DFT results

r²SCAN+rVV10 with HSE06 band edges predicts that a H interstitial defect (H_i) in BiO(IO3) [Pca2_1] (in equilibrium with the competing phases the host would decompose into) has a defect formation energy E^f for a mid-gap Fermi level of 0.90 eV.
r²SCAN with HSE06 band edges gives Sn on In's site in InVO4 [Cmcm] (in the growth that favours it most) a defect formation energy E^f for a mid-gap Fermi level of -0.32 eV.
r²SCAN with HSE06 band edges predicts that F replacing O (F_O) in Sr2CuGaO3S [P4/nmm] (Wyckoff position 2c at (0.25, 0.25, 0.57), growth conditions giving the defect its lowest formation energy) has a defect formation energy E^f for a mid-gap Fermi level of 1.85 eV.
r²SCAN with HSE06 band edges gives an Y-site vacancy (V_Y) in Sr2YAg5S6 [C2/m] (growth conditions giving the lowest defect formation energy) (remark: further charges may be stable) a defect formation energy E^f for a mid-gap Fermi level of 0.62 eV.